Computed values

Ca4GeN4 (P2_1/c, No. 14) was studied in r2SCAN, where its bulk modulus equals 91 GPa.